r²SCAN gives sodium magnesium fluoride (Na2Mg2F7) [Fd-3m] an imaginary part of the interband dielectric function at 3 eV of 0.00 and an imaginary part of the interband dielectric function at 5 eV of 0.00. r2SCAN+rVV10 gives scandium tin telluride (ScSnTe) [P4/nmm] an imaginary part of the interband dielectric function at 3 eV of 17 and an imaginary part of the interband dielectric function at 5 eV of 7.5. r2SCAN+rVV10 gives K2TlSeS [P21/m] an imaginary part of the interband dielectric function at 0.5 eV of 0.30, an imaginary part of the interband dielectric function at 0.75 eV of 0.00, an imaginary part of the interband dielectric function at 1 eV of 0.00, an imaginary part of the interband dielectric function at 1.25 eV of 0.00, an imaginary part of the interband dielectric function at 1.5 eV of 0.08 and an imaginary part of the interband dielectric function at 2 eV of 0.70. r²SCAN gives HfAuZn2 [P4/mmm] an imaginary part of the interband dielectric function at 0.5 eV of 44, an imaginary part of the interband dielectric function at 0.75 eV of 34, an imaginary part of the interband dielectric function at 1 eV of 24, an imaginary part of the interband dielectric function at 1.25 eV of 20, an imaginary part of the interband dielectric function at 1.5 eV of 16 and an imaginary part of the interband dielectric function at 2 eV of 8.9. r2SCAN+rVV10 predicts that La4Sb2PS [P2/m] has an imaginary part of the interband dielectric function at 0.5 eV of 0.87, an imaginary part of the interband dielectric function at 0.75 eV of 0.43, an imaginary part of the interband dielectric function at 1 eV of 0.98, an imaginary part of the interband dielectric function at 1.25 eV of 3.1, an imaginary part of the interband dielectric function at 1.5 eV of 6.3 and an imaginary part of the interband dielectric function at 2 eV of 7.1. r²SCAN gives the Ca-La-Ir-Pd compound CaLaIrPd [F-43m] an imaginary part of the interband dielectric function at 0.5 eV of 86, an imaginary part of the interband dielectric function at 0.75 eV of 77, an imaginary part of the interband dielectric function at 1 eV of 51, an imaginary part of the interband dielectric function at 1.25 eV of 35, an imaginary part of the interband dielectric function at 1.5 eV of 29 and an imaginary part of the interband dielectric function at 2 eV of 17. r²SCAN gives Ti2VNi12Al [P-6m2] an imaginary part of the interband dielectric function at 0.5 eV of 42, an imaginary part of the interband dielectric function at 0.75 eV of 47, an imaginary part of the interband dielectric function at 1 eV of 45, an imaginary part of the interband dielectric function at 1.25 eV of 51, an imaginary part of the interband dielectric function at 1.5 eV of 57 and an imaginary part of the interband dielectric function at 2 eV of 40. r²SCAN gives the Y-Rh-Pd compound Y6RhPd2 [Immm] an imaginary part of the interband dielectric function at 0.5 eV of 68, an imaginary part of the interband dielectric function at 0.75 eV of 44, an imaginary part of the interband dielectric function at 1 eV of 30, an imaginary part of the interband dielectric function at 1.25 eV of 27, an imaginary part of the interband dielectric function at 1.5 eV of 27 and an imaginary part of the interband dielectric function at 2 eV of 20.